Calculated properties

monoclinic Mn2Cu5Au5 [C2/m] | DFT-r2SCAN | net magnetic moment μ 0.00 μB/atom
trigonal PbBiInSn6Te9 [P3] | DFT-r2SCAN (remark: without spin-orbit coupling) | theoretical band-gap energy 0.24 eV
CuMg3O4 [Cmmm] | r2SCAN+U | net magnetic moment μ 0.00 μB/atom
Mg2Pt8Sb [P4/mmm] | DFT-r2SCAN | PDOS(EF) of platinum 5d orbitals per eV per atom of Pt 0.78 | PDOS(EF) of antimony 5s orbitals per eV per atom of Sb 0.033 | PDOS(EF) of antimony 5p orbitals per eV per atom of Sb 0.29
orthorhombic Y4In5S13 [Pbam] | DFT-r2SCAN | PDOS(EF) of yttrium 4d orbitals per eV per atom of Y 0.28 | PDOS(EF) of indium 5s orbitals per eV per atom of In 0.19 | PDOS(EF) of indium 5p orbitals per eV per atom of In 0.039 | PDOS(EF) of sulfur 3p orbitals per eV per atom of S 0.052
tetragonal Hg4TeSeS2 [I-42m] | r2SCAN with spin–orbit coupling (remark: The undoped crystal's own electrons and holes change the coefficient by 10 μV/K or more up to 10¹⁹ per cm³ at 300 K, up to 10²⁰ at 600 K and up to 10²⁰ at 900 K, and the second set's often at heavier doping and lower temperature too. Those values, of which some even have their sign reversed, hang on the gap, and on giving electrons and holes the same relaxation time. r2SCAN usually makes a gap too narrow) | 300 K conductivity-to-relaxation-time ratio (undoped) 0.76 ×10¹⁸ per Ω m s | 600 K conductivity-to-relaxation-time ratio (undoped) 2.1 ×10¹⁸ per Ω m s | 900 K conductivity-to-relaxation-time ratio (undoped) 3.9 ×10¹⁸ per Ω m s
Sr2Rh4Sn3As [P-4m2] | DFT-r2SCAN | interband imaginary permittivity ε″ at 0.5 eV 82 | interband imaginary permittivity ε″ at 0.75 eV 39 | interband imaginary permittivity ε″ at 1 eV 43 | interband imaginary permittivity ε″ at 1.25 eV 30 | interband imaginary permittivity ε″ at 1.5 eV 21 | interband imaginary permittivity ε″ at 2 eV 12
cubic Pb2AlTaO6 [Fm-3m] | DFT-PBEsol | hole effective mass mh* harmonically averaged over directions 0.432 mₑ | G_Hill 98.10 GPa | VRH-averaged elastic modulus E 250.9 GPa | second-order elastic constant C11 299.0 GPa | second-order elastic constant C12 133.8 GPa
amorphous Co50Fe21Si17Nb12 | DFT-r2SCAN (remark: a learned potential made the glass) | constant-volume specific heat (harmonic approximation, 100 K) 0.224 J g⁻¹ K⁻¹ | constant-volume specific heat (harmonic approximation, 150 K) 0.309 J g⁻¹ K⁻¹ | constant-volume specific heat (harmonic approximation, 200 K) 0.354 J g⁻¹ K⁻¹ | constant-volume specific heat (harmonic approximation, 250 K) 0.380 J g⁻¹ K⁻¹ | constant-volume specific heat (harmonic approximation, 300 K) 0.396 J g⁻¹ K⁻¹ | constant-volume specific heat (harmonic approximation, 400 K) 0.413 J g⁻¹ K⁻¹
ZnS(110) (F-43m)/CaPtO3(110) (Cmcm) | r2SCAN+rVV10 with HSE06 band edges | valence band step from the substrate to the film -0.782 eV | conduction band step from the substrate to the film -0.487 eV
NiAs-type IrSn [P63/mmc] | PBEsol with spin–orbit coupling | temperature coefficient of resistivity at 300 K 0.34 % per K | 77 K resistivity 2.7 uOhm cm | electrical resistivity ρ at 300 K of a 8 nm wire oriented along the most favourable of the three axes 21 uOhm cm | current-weighted electron mean free path at 300 K 9.5 nm | Drude relaxation time at 300 K 11 fs | electronic contribution to the thermal conductivity at 300 K (Wiedemann–Franz law) 57 W/(m K)
trigonal Zr2Zn2Sn [P-31m] | DFT-r2SCAN | net magnetic moment μ 0.00 μB/atom